With HSE06 + spin-orbit coupling, we obtain for hole-type charge carriers in BaAg2ZrS4 (barium silver zirconium sulfide) (space group I222) a peak thermoelectric power factor per relaxation time at 300 K of 2.6 ×10¹⁰ W/(m K² s), a peak thermoelectric power factor per relaxation time at 600 K of 7.2 ×10¹⁰ W/(m K² s) and a peak thermoelectric power factor per relaxation time at 900 K of 13 ×10¹⁰ W/(m K² s).

With HSE06 + spin-orbit coupling, we obtain for hole-type charge carriers in La2SnO5 (lanthanum tin oxide) (space group Pnma) (remark: The holes are so heavy that they may hop rather than move in bands, which the calculation assumes) a peak thermoelectric power factor per relaxation time at 300 K of 9.7 ×10¹⁰ W/(m K² s), a peak thermoelectric power factor per relaxation time at 600 K of 11 ×10¹⁰ W/(m K² s) and a peak thermoelectric power factor per relaxation time at 900 K of 11 ×10¹⁰ W/(m K² s).